Within PBEsol, FeCo₂Ga₃ (No. 123) is found to have a formation energy of -0.3 eV/atom.
Within r2SCAN+U, NaPuWMoO₈ (No. 82) is found to have a site moments (Pu) of 4.47 μB.
Within r2SCAN, the 99Ru Mössbauer spectrum of NaMg2RuH7 (P63/mmc) is found to have an isomer shift against Ru metal (Ru) of -0.12 mm/s, a quadrupole coupling (Ru) of 0.07 mm/s, a field gradient Vzz (Ru) of 0.96 ×10²¹ V/m² and a field gradient's asymmetry (Ru) of 0.00.
SrBi₂Ta₂O₉(100) on top of Si₃Ge(110) [diamond structure (100)] was studied in r2SCAN+rVV10, where its shortest distance across equals 1.64 Å and its interface dipole equals 0.61 eV.